Simulation summary

formula & symmetry & case & functional & remark & result \\
\hline
Rh7Ir & Fm-3m & - & r2SCAN & - & minimum rhodium–iridium bond distance d_min 2.69 Å; minimum Rh–Rh interatomic distance 2.69 Å \\
Ag3Ca10Sr & Fm-3m & - & r2SCAN & - & mean Bader basin volume V_Bader of Sr 31.8 Å³; mean Bader basin volume V_Bader of Ca 28.7 Å³; mean Bader basin volume V_Bader of Ag 69.3 Å³ \\
MoTiW2Te8 & P-6m2 & - & rVV10 & - & lowest optical-branch frequency at the BZ center (negative for an imaginary mode) 13.55 1/cm \\
Sr2Si2Se5 & P2_1/c & point defect Sb_{Se}, 4e Wyckoff site, (x, y, z) = (0.09, 0.08, 0.94) & r2SCAN+rVV10 with HSE06 band edges & - & zero-phonon energy for electron capture at a centre of charge 0 1.56 eV; reorganisation energy λ for electron capture by a centre of charge 0 0.42 eV; avg. phonon energy (e⁻ capture at q = 0) 26 meV; lower bound to the Huang-Rhys S factor for electron capture at a centre in charge state 0 16.5; classical barrier for nonradiative electron capture in the 0 charge state 0.77 eV; vertical emission energy for radiative electron capture by the 0 state 1.14 eV \\
Y3Ir2 & R-3c & - & r2SCAN & - & EFG tensor eigenvalue Vzz for Y 7.76 ×10²¹ V/m²; EFG asymmetry parameter η at the Y site 0.62 \\
I41md NbP(001) on P63/mmc BaAgSb(10-10) & - & - & r2SCAN+rVV10 & - & shortest interatomic distance across the interface 2.76 Å \\
InB3N4 & Cm & - & WC & doubtful: it includes the strain energy of another functional's geometry & formation enthalpy -0.72 eV atom⁻¹ \\
LiY6Al3Se14 & P3 & - & evGW0 & - & calculated E_gap 3.35 eV \\
IrNbGe(210) surface & Pnma & terminated by Ge over Nb & r2SCAN & - & outward relaxation of surface Ge atoms relative to the slab center 0.04 Å \\
Ti6O & P-31m & - & MGGAC & - & calculated E_gap 0.00 eV \\
SrPdAgIn & R3m & - & r2SCAN & - & unscreened Drude plasma energy 5.85 eV; smallest eigenvalue of the unscreened plasma frequency tensor 3.59 eV; position of the lowest plasmon resonance 8.65 eV; plasmonic FOM (−Re ε/Im ε) at 633 nm 1.9; percentage of solar radiation absorbed by an opaque slab 31 %; light transmittance τv of a 10 nm layer 63 % \\
Ba2VO9P2 & C2/c & - & r2SCAN+U & - & Ba root mean square displacement (1D RMSD) at 0 K 0.039 Å; V root mean square displacement (1D RMSD) at 0 K 0.040 Å; P root mean square displacement (1D RMSD) at 0 K 0.042 Å; O root mean square displacement (1D RMSD) at 0 K 0.063 Å \\